r2SCAN meta-GGA predicts that La4Cu6MgS10 [P-1] has a bulk elastic modulus of 79 GPa.
DFT (PBEsol) predicts that RbCu5Au4Ge4 [I4/mcm] has a bulk elastic modulus of 105 GPa.
r2SCAN meta-GGA predicts that AgBa2O3 [Immm] has a bulk elastic modulus of 86 GPa.
r2SCAN meta-GGA predicts that Mo5SrO8 [P21/c] has a bulk elastic modulus of 185 GPa.
r2SCAN meta-GGA gives Pt3Y2Ge [R-3m] a bulk elastic modulus of 159 GPa.
r²SCAN+rVV10 predicts that BaGdAuSe3 [Cmcm] has a bulk elastic modulus of 52 GPa.
HSE06 hybrid DFT predicts that Na2YAgI6 [R3] has a bulk elastic modulus of 10 GPa.
DFT (PBEsol) predicts that Sc2Ni2Pb [Immm] has a bulk elastic modulus of 107 GPa.
r2SCAN meta-GGA predicts that TiGe2 [Cmcm] has a bulk elastic modulus of 116 GPa.
r2SCAN meta-GGA predicts that Zr3ScC2Te2 [P3m1] has a bulk elastic modulus of 132 GPa.
r2SCAN meta-GGA predicts that In5Co2Zr4 [P2/m] has a bulk elastic modulus of 100 GPa.
r2SCAN meta-GGA gives Na6Hf2O7 [P-1] a bulk elastic modulus of 85 GPa.